Within DFT-r2SCAN, Ba2V4Te3O18 (C2/c) is found to have a V–O nearest-neighbor distance of 1.64 Å, a Te–O nearest-neighbor distance of 1.88 Å and a Ba–O nearest-neighbor distance of 2.69 Å.
MoFe4Pt5 (P4/mmm) was studied in DFT-r2SCAN, where its Fe–Pt nearest-neighbor distance equals 2.68 Å and its nearest-neighbour spacing d(Mo–Mo) equals 2.73 Å.
Within DFT-r2SCAN, AgAu6Sn (P-6m2) is found to have a nearest-neighbour spacing d(Au–Au) of 2.89 Å, an Ag–Au nearest-neighbor distance of 2.92 Å and an Au–Sn nearest-neighbor distance of 2.92 Å.
NaBi5Ta4O18 (Cm) was studied in DFT-r2SCAN, where its Ta–O nearest-neighbor distance equals 1.87 Å, its Bi–O nearest-neighbor distance equals 2.17 Å and its Na–O nearest-neighbor distance equals 2.44 Å.
CuTi16S32 (R3m) was studied in DFT-r2SCAN, where its Cu–S nearest-neighbor distance equals 2.23 Å and its Ti–S nearest-neighbor distance equals 2.37 Å.
Pr2O2Se (P-3m1) was studied in DFT-r2SCAN, where its Pr–O nearest-neighbor distance equals 2.40 Å and its Pr–Se nearest-neighbor distance equals 3.11 Å.
AgAu4Bi (F-43m) was studied in DFT-r2SCAN, where its nearest-neighbour spacing d(Au–Au) equals 2.77 Å, its Ag–Au nearest-neighbor distance equals 3.26 Å and its Au–Bi nearest-neighbor distance equals 3.26 Å.
Y4PTe3 (Cmmm) was studied in r2SCAN+rVV10, where its Y–P nearest-neighbor distance equals 2.75 Å and its Y–Te nearest-neighbor distance equals 3.03 Å.
Within DFT-r2SCAN, Sc2AuZn (P4/mmm) is found to have a Sc–Zn nearest-neighbor distance of 2.89 Å and a Sc–Au nearest-neighbor distance of 2.92 Å.
SrNdAgS3 (C2/m) was studied in DFT-r2SCAN, where its Ag–S nearest-neighbor distance equals 2.55 Å, its Nd–S nearest-neighbor distance equals 2.83 Å and its Sr–S nearest-neighbor distance equals 3.03 Å.
Within DFT-r2SCAN, MgZn4Ga2 (P-1) is found to have a nearest-neighbour spacing d(Zn–Zn) of 2.55 Å, a Zn–Ga nearest-neighbor distance of 2.56 Å and a Mg–Ga nearest-neighbor distance of 2.69 Å.
TlLaMgBr6 (P-31c) was studied in r2SCAN+rVV10, where its Mg–Br nearest-neighbor distance equals 2.69 Å, its La–Br nearest-neighbor distance equals 2.94 Å and its Tl–Br nearest-neighbor distance equals 3.27 Å.